hexagonal Ba₂CuP₂Pd [P6̄m2, #187] by HSE => volume of the unit cell 143.7 Å³, number of formula units Z 1